Simulation summary

formula  space group  system  method  remark  result
La(SO4)Cl  P2_1/c, monoclinic  -  r2SCAN shifted to the HSE06 gap  -  refractive index in the long-wavelength limit 1.74; ion-clamped dielectric constant 3.03; real refractive index (589 nm) 1.76; Δn(λ → ∞) 0.024; double refraction for 589 nm light 0.026; Abbe's number 58
2H-MoS2  P63/mmc  Pt on Mo's site  HSE06 hybrid DFT  -  ZPL position for electron capture by a center of charge 0 0.77 eV; E_rel (e⁻ capture at q = 0) 0.15 eV; mean energy of the phonons coupled to electron capture by a center of charge 0 25 meV; lower bound on the electron–phonon coupling strength (Huang–Rhys S) for electron capture at defect charge 0 5.9; classical barrier for nonradiative electron capture in the 0 charge state 0.65 eV; PL band maximum ħω_max for radiative capture of a CBM electron in charge state 0 0.62 eV
SrPd2P3  P2_1/c, monoclinic  -  r2SCAN shifted to the HSE06 gap  -  calculated absorption onset energy minus bandgap 0.16 eV; threshold energy for direct absorption of 10 per micrometer 1.02 eV; direct optical absorption coefficient α at λ = 589 nm 44 per μm; maximum theoretical PV efficiency for a 0.5-micrometer-thick absorber (direct absorption only) 16.3 %
Ba2HfTaO6  Fm-3m, cubic  -  r2SCAN meta-GGA  without LO-TO splitting  maximum zone-center phonon frequency (no LO-TO splitting) 775 cm^-1